Within r²SCAN, Ti3Ir3Al2 (R3m) is found to have an average volume per atom of 14.6 Å^3/atom.
Within r²SCAN, WMoO6 (P2_1/c) is found to have a W 5d PDOS per atom integrated over occupied states of 3.0, a W 5d-band center vs. VBM (occupied states) of -4.31 eV, a Mo 4d PDOS per atom integrated over occupied states of 3.3, a Mo 4d-band center vs. VBM (occupied states) of -4.37 eV, an O 2p PDOS per atom integrated over occupied states of 4.8 and an O 2p-band center vs. VBM (occupied states) of -2.55 eV.
Within r²SCAN, Ag2RuF6 (P4/mnc) is found to have a mean Bader atomic volume of silver of 19.7 Å^3, a mean Bader atomic volume of ruthenium of 10.2 Å^3 and a mean Bader atomic volume of fluorine of 13.6 Å^3.
Sc4IrPd3 (P4/mmm) was studied in r²SCAN, where its Sc 3d PDOS per atom integrated over occupied states equals 1.8, its EF-referenced center of mass of the occupied Sc 3d partial DOS equals -2.69 eV, its Ir 5d PDOS per atom integrated over occupied states equals 8.1, its EF-referenced center of mass of the occupied Ir 5d partial DOS equals -3.23 eV, its Pd 4d PDOS per atom integrated over occupied states equals 9.3 and its EF-referenced center of mass of the occupied Pd 4d partial DOS equals -3.72 eV.
Within r2SCAN+U, K2UF6 (P-62m) is found to have a F 2p PDOS per atom integrated over occupied states of 5.6 and a F 2p-band center vs. VBM (occupied states) of -4.08 eV.
Ag3AuSe2 (R32) (+2% uniaxial strain along [11-20]) was studied in optB86b-vdW, where its electronic density of states near the Fermi level (within about 0.2 eV) equals 0.067 states/eV per atom.
HfPd6Cu5 (Cmmm) was studied in r²SCAN, where its ε2^inter(3 eV) equals 13 and its ε2^inter(5 eV) equals 6.6.
Sc2RhGe (P2_1/m) was studied in r²SCAN (remark: metallic, and in good metals electrons carry most of the heat), where its B/G ratio equals 2.44, its longitudinal wave velocity equals 5.11 km/s, its shear sound velocity equals 2.63 km/s, its mean acoustic wave velocity equals 2.95 km/s, its Debye temperature (ΘD) equals 333 K and its minimum lattice thermal conductivity equals 0.83 W/(m K).